With GFN1-xTB (tight binding), we obtain for Ge3PbC4 [P3m1] (remark: doubtful: it relaxed to a cell whose proportions differ from the given one's by over 8%) a volume of the conventional unit cell of 141.3 Å³, a number of formula units Z of 1 and a volume per atom of 17.67 Å³.
With DFT (r2SCAN), we obtain for monoclinic OZn2Zr4 [C2/m, No. 12] a unit cell volume of 245.7 Å³ and a number of formula units Z of 2.
Calculations on rhombohedral Ba3In4O9 [R-3, No. 148] with DFT (r2SCAN) yield a cell volume (hexagonal axes) of 740.6 Å³, a number of formula units Z of 3 and a volume per atom of 15.43 Å³.
With r²SCAN+rVV10, we obtain for cubic Br3La3Si [I4132, No. 214] a conventional cell volume (Z = 8) of 1803 Å³.
With r²SCAN+U, we obtain for monoclinic MoO6V2 [P21/c, No. 14] a volume of the unit cell (18 atoms) of 187.6 Å³.
Calculations on ZrP2O6H2 [P-3m1] with rev-vdW-DF2 yield a unit-cell volume (11 atoms) of 139.3 Å³.
With DFT (LDA), we obtain for orthorhombic Ge2IrPt [Pmn21, No. 31] a cell volume (Z = 2) of 124.0 Å³.
Calculations on SnGeSi6 [R3m] with PW91 yield a cell volume (hexagonal axes) of 541.4 Å³, a number of formula units Z of 3 and a volume per atom of 22.56 Å³.